DFT results

## Ca₃MgTe₄ (space group No. 65)
r²SCAN+rVV10 results
E_hull: 30 meV per atom
E_coh: 3.98 eV per atom
mass per unit volume: 4.46 g/cm³
ΔEf with SOC: -1.663 eV per atom

## YMgIn₂ (space group No. 123)
r2SCAN results
avg. Bader vol. (Y): 17.9 Å^3
avg. Bader vol. (Mg): 9.0 Å^3
avg. Bader vol. (In): 34.5 Å^3

## (NH₄)₂PaF₇ (space group No. 14)
r²SCAN+rVV10 results
calculated Eg: 4.64 eV

## Sr₂AgIn (space group No. 11)
r2SCAN results
density of states at the Fermi level: 0.65 per eV per atom

## Au2CuSb4 (space group R-3m)
HSE06 results
remark: doubtful: the k-mesh, or the interpolation on it, may be too coarse
N(E) within ~0.2 eV of EF: 0.340 states/eV per atom

## zinc-blende InAs, holes
r²SCAN + spin-orbit coupling results
remark: The undoped crystal's own electrons and holes change the coefficient by 10 μV/K or more up to 10¹⁹ per cm³ at 300 K, up to 10¹⁹ at 600 K and up to 10²⁰ at 900 K, and the second set's often at heavier doping and lower temperature too. Those values, of which some even have their sign reversed, hang on the gap, and on giving electrons and holes the same relaxation time. r2SCAN usually makes a gap too narrow. HSE06 gives these bands a gap of 0.32 eV
max. power factor/τ (Seebeck magnitude ≥ 100 μV/K, T = 300 K): 5.5 ×10¹⁰ W/(m K² s)
max. power factor/τ (Seebeck magnitude ≥ 100 μV/K, T = 600 K): 27 ×10¹⁰ W/(m K² s)

## Ce₂(CN₂)NCl (space group No. 65)
r2SCAN results
ΔHf: -1.55 eV per atom

## Sc5ZrCo4 (space group P4/mmm)
r²SCAN+DMFT at 600 K with a fixed double counting results
remark: with mostly assumed scattering
DMFT power factor in the paramagnetic state at 600 K: 0.0 μW/(cm K²)
κe(600 K) from paramagnetic DMFT: 31.8 W/m·K